Q: What does r2SCAN+rVV10 with HSE06 band edges give for La vacancy in La3CuGeSe7 [P63] (in the growth that favours it most) (remark: further charges may be stable)?
A: The formation energy with Fermi level in mid gap is 1.35 eV.

Task: estimate the DFT (r2SCAN) result for G-phase Ti6Ni16Ge7.
Answer: mean Bader charge (Ti) 1.39 e, mean Bader charge (Ni) -0.47 e and mean Bader charge (Ge) -0.13 e

Q: What does DFT (r2SCAN) give for Ga2 O9 P2 Rb2 [P-1, triclinic]?
A: The energy above hull is 10 meV/atom, the cohesive energy is 4.98 eV/atom and the density is 3.65 g/cm³.

Q: What does DFT (r2SCAN) give for P1 Rh1 S1 [P213, cubic] (at 600 K)?
A: The frequency below which heat is carried (50%) is 100 cm-1 and the frequency below which heat is carried (90%) is 199 cm-1.